compound & symmetry & functional & remark & result \\
\hline
InPSe3S & P1, #1 & r²SCAN & signs depend on the cell's orientation & second-order NLO tensor element d$_{12}$ -6.04 pm/V; second-order NLO tensor element d$_{23}$ -4.96 pm/V; second-order NLO tensor element d$_{16}$ 4.59 pm/V; second-order NLO tensor element d$_{33}$ 3.71 pm/V \\
Tl$_{2}$HgSiSe$_{4}$ & I$\bar{4}$2m, No. 121 & r²SCAN & signs depend on the cell's orientation & second-order NLO tensor element d$_{14}$ -13.4 pm/V \\
Ca$_{4}$ZnO$_{5}$ & I4, No. 79 & r²SCAN & signs depend on the cell's orientation & second-order NLO tensor element d$_{33}$ 3.37 pm/V; second-order NLO tensor element d$_{31}$ -0.21 pm/V \\
MgGa$_{2}$TeSe$_{3}$ & P1, No. 1 & r²SCAN & signs depend on the cell's orientation & second-order NLO tensor element d$_{22}$ -3.17 pm/V; second-order NLO tensor element d$_{12}$ -2.18 pm/V; second-order NLO tensor element d$_{33}$ 1.28 pm/V; second-order NLO tensor element d$_{16}$ -1.22 pm/V \\
AgHgVO$_{4}$ & C2, No. 5 & r²SCAN & signs depend on the cell's orientation & second-order NLO tensor element d$_{22}$ -10.6 pm/V; second-order NLO tensor element d$_{23}$ 7.31 pm/V; second-order NLO tensor element d$_{16}$ 5.94 pm/V; second-order NLO tensor element d$_{14}$ -0.98 pm/V \\
lithium sodium carbonate & P$\bar{6}$2m, No. 189 & r²SCAN & signs depend on the cell's orientation & second-order NLO tensor element d$_{11}$ -0.49 pm/V \\
MgTiMoO$_{6}$ & P4$_{2}$nm, No. 102 & r²SCAN & signs depend on the cell's orientation & second-order NLO tensor element d$_{33}$ 11.4 pm/V; second-order NLO tensor element d$_{31}$ -7.13 pm/V \\
AgGaTeS & I2$_{1}$2$_{1}$2$_{1}$, No. 24 & r²SCAN & signs depend on the cell's orientation & second-order NLO tensor element d$_{14}$ -38.8 pm/V \\
La$_{4}$Bi$_{2}$O$_{9}$ & P1, No. 1 & r²SCAN & signs depend on the cell's orientation & second-order NLO tensor element d$_{14}$ -4.49 pm/V; second-order NLO tensor element d$_{11}$ 3.66 pm/V; second-order NLO tensor element d$_{22}$ 3.37 pm/V; second-order NLO tensor element d$_{23}$ -2.03 pm/V; second-order NLO tensor element d$_{16}$ 1.60 pm/V; second-order NLO tensor element d$_{33}$ 1.07 pm/V \\
ScGeSbO6 & P42nm & r²SCAN & signs depend on the cell's orientation & second-order NLO tensor element d$_{33}$ -0.68 pm/V; second-order NLO tensor element d$_{31}$ 0.59 pm/V \\
zinc sulphate & F$\bar{4}$3m, No. 216 & r²SCAN & signs depend on the cell's orientation & second-order NLO tensor element d$_{14}$ -0.05 pm/V \\
WMoSe4 & Cmm2 & r²SCAN & signs depend on the cell's orientation & second-order NLO tensor element d$_{31}$ 10.5 pm/V; second-order NLO tensor element d$_{33}$ -6.88 pm/V; second-order NLO tensor element d$_{32}$ -2.44 pm/V \\